With r²SCAN+rVV10, we obtain for Co₃Ni₂ (P4/mmm, No. 123) a unit-cell volume (Z = 2) of 105.7 Å³ and a volume per atom of 10.57 Å³.
Calculations on Hf6C3O2 (C2/m) with MACE-MPA-0 (machine-learned potential) yield a unit-cell volume (Z = 2) of 290.2 Å³.
Calculations on BaSb₄O₆ (P4/mmm, No. 123) with DFT (PBEsol) yield a conventional cell volume (Z = 1) of 173.9 Å³.
With DFT (PBEsol), we obtain for GeSc₂Te₄ (I4̄m2, No. 119) a unit cell volume of 389.3 Å³ and a number of atoms in the cell of 14.
Calculations on RbCuSe (P4/nmm, No. 129) with r2SCAN meta-GGA yield a unit cell volume of 149.0 Å³ and a number of atoms in the cell of 6.
Calculations on Sn₆S₂SeTe₃ (C2/m, No. 12) with r2SCAN meta-GGA yield a cell volume of 686.7 Å³ and a number of formula units Z of 2.
Calculations on CsInSe₂ (C2/c, No. 15) with PET-OMAD-S (machine-learned potential) yield a unit cell volume of 582.9 Å³, a number of atoms in the cell of 16 and a volume per atom of 36.43 Å³.
With SCAN+rVV10, we obtain for TaTi₃C₄ (Cmmm, No. 65) a cell volume of 165.2 Å³, a number of atoms in the cell of 16 and a volume per atom of 10.32 Å³.
With r2SCAN meta-GGA, we obtain for BeB2O4 (Pna21) a volume of the conventional unit cell (28 atoms) of 196.3 Å³ and a volume per atom of 7.010 Å³.
With LAK, we obtain for TiCl₄ (P2₁/c, No. 14) a unit-cell volume of 574.4 Å³ and a number of atoms in the cell of 20.
Calculations on D022 VAl₃ (I4/mmm, No. 139) with PET-OMat-S (machine-learned potential) yield a volume of the conventional unit cell (Z = 2) of 117.7 Å³ and a volume per atom of 14.72 Å³.
With r²SCAN+D3, we obtain for BaMn2As2 (I4/mmm) a unit cell volume of 228.8 Å³ and a number of atoms in the cell of 10.
With HSE06 hybrid DFT, we obtain for La2Pd2PAsO2 (P4mm) a unit cell volume (Z = 1) of 145.6 Å³.
Calculations on ordered Hf₀.₅Ti₀.₅O₂ (C2/m, No. 12) with PET-OMat-S (machine-learned potential) yield a conventional cell volume of 310.0 Å³ and a number of atoms in the cell of 24.
With SCAN+rVV10, we obtain for La₂MnPd₃P₄ (P4̄m2, No. 115) (remark: not the ground state) a volume of the conventional unit cell of 178.1 Å³, a number of formula units Z of 1 and a volume per atom of 17.81 Å³.
Calculations on SiC (Cm) with PET-MAD-S 1.6 (machine-learned potential) yield a cell volume of 126.4 Å³ and a number of atoms in the cell of 12.
Calculations on ZrV2C2 (R-3m) with DFT (PBEsol) yield a cell volume V (hexagonal axes, 15 atoms) of 173.3 Å³.
With r2SCAN meta-GGA, we obtain for ScInGa₂N₄ (C2/m, No. 12) a unit cell volume (16 atoms) of 170.9 Å³ and a volume per atom of 10.68 Å³.
Calculations on ScIrO₄ (P2₁/c, No. 14) with r2SCAN meta-GGA yield a volume of the unit cell of 266.8 Å³ and a number of atoms in the cell of 24.
Calculations on B3 BeSe with GFN1-xTB (tight binding) yield a unit cell volume of 136.1 Å³, a number of formula units Z of 4 and a volume per atom of 17.01 Å³.
With MACE-MPA-0 (machine-learned potential), we obtain for Ta₃Nb₃MoW₂Mn₃ (Imm2, No. 44) a cell volume of 380.7 Å³, a number of formula units Z of 2 and a volume per atom of 15.86 Å³.
Calculations on Nb₅Se₂ (I4/mmm, No. 139) with r²SCAN+rVV10 yield a cell volume V of 264.0 Å³, a number of formula units Z of 2 and a volume per atom of 18.86 Å³.
Calculations on Ca₇Cu₈NiO₁₆ (Amm2, No. 38) with HSE06 hybrid DFT yield a cell volume V (64 atoms) of 762.2 Å³.
With r2SCAN meta-GGA, we obtain for Th3SiBi2 (P-3m1) a unit cell volume of 191.8 Å³ and a number of atoms in the cell of 6.
Calculations on Ga2TeSe (R3m) with rev-vdW-DF2 yield a unit cell volume (hexagonal axes) of 333.3 Å³, a number of formula units Z of 3 and a volume per atom of 27.78 Å³.
With PBE+D3(BJ), we obtain for ZrW₂MoS₈ (P6̄m2, No. 187) a unit-cell volume (12 atoms) of 219.4 Å³.
Calculations on TlPdRhF6 (P312) with r2SCAN meta-GGA yield a volume of the unit cell (Z = 1) of 158.8 Å³.
With r2SCAN meta-GGA, we obtain for UMo4Ir15 (R-3m) a conventional cell volume (hexagonal axes, Z = 3) of 886.8 Å³.
Calculations on Cd₆Zn₂SSe₇ (P3m1, No. 156) with HISS yield a cell volume V of 425.4 Å³ and a number of formula units Z of 1.
Calculations on breathing pyrochlore CuGaCr₄S₈ with DFT (PBE) yield a unit cell volume (56 atoms) of 992.8 Å³ and a volume per atom of 17.73 Å³.
With DFT (PBEsol), we obtain for rock-salt ScN (Fm-3m) a unit cell volume of 89.06 Å³ and a number of atoms in the cell of 8.
Calculations on La₆Sb₃SeS₂ (C2/m, No. 12) with MACE-MPA-0 (machine-learned potential) yield a conventional cell volume of 743.5 Å³ and a number of atoms in the cell of 24.